First-principles data

* rubidium bismuth bromide RbBi2Br7 [P-1], (110) surface plane, 12.7 Å thin film: vdW-DF3-opt1 conduction band minimum below the vacuum level 3.6 eV
* (103) AgCuCdSiSe4 surface [I-4], terminated by Ag over Se, from the bulk band edges: HSE06 conduction band minimum below the vacuum level 4.4 eV
* yttrium tungsten nitride YWN3 [P21/m], (100) surface plane, terminated by N over Y, from the bulk band edges: HSE06 conduction band minimum below the vacuum level 3.1 eV
* cesium thulium cadmium telluride CsTmCdTe3 [Cmcm], (010) surface plane, terminated by half a plane of Cs over 2 Te, from the bulk band edges: HSE06 (remark: 4f levels left out) conduction band minimum below the vacuum level 0.8 eV
* lanthanum bismuth oxide La3Bi5O12 [I-43m], (100) surface plane, terminated by half a plane of La2Bi4 over Bi, from the bulk band edges: r2SCAN conduction band minimum below the vacuum level 1.5 eV
* (103) Sr2Cu2CoO2Se2 surface [I4/mmm], terminated by CoO over SrCu, from the bulk band edges: r2SCAN conduction band minimum below the vacuum level 2.7 eV
* (010) yttrium oxide nitrate surface [Pcca], terminated by O over N, from the bulk band edges: HSE06 conduction band minimum below the vacuum level 4.5 eV
* (010) Sr2Sb2O2S3 surface [C2/m], terminated by Sr2Sb2O2S3 over Sr2Sb2O2S3, from the bulk band edges: HSE06 conduction band minimum below the vacuum level 2.5 eV
* MgCd3S4 [P-43m], (210) surface, ending in half a plane of Cd over half a plane of S, Mg (out of MgCd) and 2 S, from the bulk band edges: HSE06 conduction band minimum below the vacuum level 3.7 eV
* (001) silver fluoborate surface [Pnma], terminated by F over F and Ag, from the bulk band edges: r2SCAN conduction band minimum below the vacuum level 4.1 eV
* Cs3LaBr6 [C2/c], (100) surface, ending in 1.5 Cs (out of 2 Cs) over 2 Br, from the bulk band edges: r²SCAN+rVV10 conduction band minimum below the vacuum level 1.1 eV
* magnesium rhodium tin oxide MgRh2SnO6 [R3], (10-11) surface plane, terminated by half a plane of O over Mg, O and O, from the bulk band edges: r2SCAN conduction band minimum below the vacuum level 3.3 eV
* (010) SrBi2B4O10 surface [P-1], terminated by half a plane of O over B, from the bulk band edges: HSE06 conduction band minimum below the vacuum level 1.8 eV
* calcium bismuth fluoride CaBi2F12 [P-1], (001) surface plane, terminated by F over F and BiF, from the bulk band edges: HSE06 conduction band minimum below the vacuum level 7.3 eV
* (100) H2MnOCl2 surface [Pnma], 13.3 Å thin film: PBEsol+U conduction band minimum below the vacuum level 2.2 eV
* (101) stannite CuZn2GaSe4 surface [I-42m], terminated by half a plane of Cu over Se, from the bulk band edges: r2SCAN conduction band minimum below the vacuum level 4.2 eV
* cesium copper arsenide CsCuAs [C2/m], (010) surface plane, 6.2 Å thin film: HSE06 (remark: doubtful: this k-mesh is coarse for a metal) conduction band minimum below the vacuum level 2.9 eV
* (112) LaCuTeSe surface [P21/c], terminated by La2CuTeSe over Se, from the bulk band edges: HSE06 conduction band minimum below the vacuum level 3.6 eV
* MgZnSe2 [P3m1], (11-20) surface, ending in MgZnSe2 over MgZnSe2, from the bulk band edges: r²SCAN+rVV10 conduction band minimum below the vacuum level 3.9 eV
* (20-1) ordered CuGaTe0.5S1.5 surface [C2], terminated by Cu over S, from the bulk band edges: r2SCAN conduction band minimum below the vacuum level 4.2 eV
* (107) Pr2Ti2O5S2 surface [I4/mmm], terminated by S over PrO, Ti, S, O, O, O, PrO and Ti, from the bulk band edges: HSE06 (remark: 4f levels left out) conduction band minimum below the vacuum level 5.0 eV
* (20-1) TeSe2 surface [C2], terminated by half a plane of Te over Se, from the bulk band edges: HSE06 conduction band minimum below the vacuum level 3.9 eV
* (010) Na2Cu5Si4O14 surface [P-1], terminated by Cu over CuO, from the bulk band edges: r2SCAN conduction band minimum below the vacuum level 4.6 eV
* (1-11) C16H12NiO12 surface [P-1], terminated by H2O (out of H2O2) over half a plane of H, O (out of H2O2) and H2O, from the bulk band edges: HSE06 conduction band minimum below the vacuum level 3.6 eV